Computed values

When amorphous Tm0.8Ta0.2O1.7 on 4H-SiC is calculated with dielectric-dependent PBE0 (remark: a learned potential made the glass; 4f levels left out), the computed insulator gap is 5.850 eV.

We ran r²SCAN+SOC on ScMnCoGe2 [I-4m2] and found that its orbital moments (spins along c, Co) is 0.039 μB and its orbital moments (spins along a, Co) is 0.049 μB.

When La2Ni3AgGe4 [P-4m2] is calculated with r2SCAN, the reflectance (450 nm) is 42 %, the reflectance (550 nm) is 46 %, the reflectance (633 nm) is 45 % and the reflectance (650 nm) is 45 %.

When TlIn2TiI6 [P1] is calculated with HSE06, the sizes of the largest moments within atomic spheres (Ti) is 0.93 μB.